Simulation summary

Within DFT (r2SCAN), Al1 Ca8 In2 (#71) is found to have a magnitude of CQ(Al) of 4.22 MHz and a frequency of the uppermost Al NQR line of 1.17 MHz.
Within DFT (r2SCAN), Ir3 Sr2 Zn2 (#12) is found to have a magnitude of CQ(Zn) of 16.5 MHz and a frequency of the uppermost Zn NQR line of 4.38 MHz.
C9H11ClCu2O10 (Cmcm) was studied in r²SCAN+rVV10, where its magnitude of CQ(Cl) equals 5.43 MHz and its frequency of the uppermost Cl NQR line equals 2.72 MHz.
As4 S1 Sc5 (#87) was studied in DFT (r2SCAN), where its magnitude of CQ(S) equals 0.254 MHz and its frequency of the uppermost S NQR line equals 0.127 MHz.
Ga3 Mn1 Sr1 (#119) was studied in DFT (r2SCAN), where its magnitude of CQ(Mn) equals 24.7 MHz and its frequency of the uppermost Mn NQR line equals 7.40 MHz.
Within DFT (r2SCAN), Ni2CuZn8 (C2/m) is found to have a magnitude of CQ(Cu) of 7.14 MHz and a frequency of the uppermost Cu NQR line of 3.78 MHz.
Within r²SCAN+rVV10, AuC3NH5Cl (#11) is found to have a magnitude of CQ(Cl) of 32.2 MHz and a frequency of the uppermost Cl NQR line of 16.1 MHz.
Within DFT (r2SCAN), Al1 Ca1 Zn11 (#12) is found to have a magnitude of CQ(Al) of 1.62 MHz and a frequency of the uppermost Al NQR line of 0.437 MHz.
Within DFT (r2SCAN), Co1 Ni4 Rh4 (#139) is found to have a magnitude of CQ(Ni) of 2.29 MHz, a frequency of the uppermost Ni NQR line of 1.16 MHz, a Vzz(Rh) of -0.26 ×10²¹ V/m² and an EFG asymmetry parameter η at the Rh site of 0.21.
Co2 Ni1 Pa1 (#123) was studied in DFT (r2SCAN), where its magnitude of CQ(Ni) equals 18.5 MHz and its frequency of the uppermost Ni NQR line equals 9.27 MHz.
Within r²SCAN+rVV10, Cl6 Cs1 Nb1 (#15) is found to have a magnitude of CQ(Nb) of 3.06 MHz and a frequency of the uppermost Nb NQR line of 0.506 MHz.
Within DFT (r2SCAN), Cu1 Ge1 Mn1 S4 (#74) is found to have a magnitude of CQ(Mn) of 3.12 MHz, a frequency of the uppermost Mn NQR line of 0.936 MHz, a Vzz(Ge) of -2.78 ×10²¹ V/m², an EFG asymmetry parameter η at the Ge site of 0.38, a magnitude of CQ(Ge) of 13.2 MHz and a frequency of the uppermost Ge NQR line of 2.17 MHz.
Within DFT (r2SCAN), La1 Sc1 Se2 (#166) is found to have a magnitude of CQ(Sc) of 0.696 MHz, a frequency of the uppermost Sc NQR line of 0.149 MHz, a Vzz(Se) of -0.19 ×10²¹ V/m² and an EFG asymmetry parameter η at the Se site of 0.00.
Within r²SCAN+U, Cr1 Na1 O6 Si2 (#15) is found to have a magnitude of CQ(Cr) of 2.78 MHz, a frequency of the uppermost Cr NQR line of 1.39 MHz, a Vzz(Si) of -3.15 ×10²¹ V/m² and an EFG asymmetry parameter η at the Si site of 0.20.
Within r²SCAN+rVV10, Cs2 Cu2 Np1 Se4 (#12) is found to have a magnitude of CQ(Cu) of 8.73 MHz and a frequency of the uppermost Cu NQR line of 4.54 MHz.
Within DFT (r2SCAN), Mn1 Rh2 Ta1 (#139) is found to have a magnitude of CQ(Mn) of 4.47 MHz, a frequency of the uppermost Mn NQR line of 1.34 MHz, a Vzz(Rh) of 2.18 ×10²¹ V/m² and an EFG asymmetry parameter η at the Rh site of 0.26.
Within r²SCAN+rVV10, Cs2 Te3 Zr1 (#63) is found to have a magnitude of CQ(Zr) of 14.8 MHz and a frequency of the uppermost Zr NQR line of 4.04 MHz.
Within r²SCAN+rVV10, CsAg2SbCl6 (R3) is found to have a magnitude of CQ(Sb) of 76.1 MHz and a frequency of the uppermost Sb NQR line of 22.8 MHz.
Within r²SCAN+rVV10, Ca1 Cs1 In1 Se3 (#63) is found to have a magnitude of CQ(Ca) of 1.49 MHz, a frequency of the uppermost Ca NQR line of 0.318 MHz, a Vzz(In) of -13.0 ×10²¹ V/m², an EFG asymmetry parameter η at the In site of 0.27, a magnitude of CQ(In) of 243 MHz and a frequency of the uppermost In NQR line of 40.2 MHz.
Mo1 N1 Na5 O4 (#63) was studied in DFT (r2SCAN), where its magnitude of CQ(O) equals 2.50 MHz, its frequency of the uppermost O NQR line equals 0.739 MHz, its Vzz(N) equals -2.07 ×10²¹ V/m², its EFG asymmetry parameter η at the N site equals 0.42, its magnitude of CQ(N) equals 1.02 MHz and its frequency of the uppermost N NQR line equals 0.875 MHz.
Within r²SCAN+rVV10, C8H5BrN2S (#2) is found to have a magnitude of CQ(Br) of 623 MHz and a frequency of the uppermost Br NQR line of 312 MHz.
LaCu2Au10 (Fmmm) was studied in DFT (r2SCAN), where its magnitude of CQ(La) equals 1.76 MHz, its frequency of the uppermost La NQR line equals 0.343 MHz, its Vzz(Cu) equals 3.19 ×10²¹ V/m² and its EFG asymmetry parameter η at the Cu site equals 0.34.
Co1 La1 N1 Si1 (#129) was studied in DFT (r2SCAN), where its magnitude of CQ(N) equals 0.098 MHz and its frequency of the uppermost N NQR line equals 0.073 MHz.
Cs1 Sb2 Tl4 (#65) was studied in r²SCAN+rVV10, where its magnitude of CQ(Sb) equals 320 MHz and its frequency of the uppermost Sb NQR line equals 95.5 MHz.